DFT results

r2SCAN gives cubic Pd₄Ca₃Ge₄ (I4̄3m) a formation energy of -0.70 eV per atom.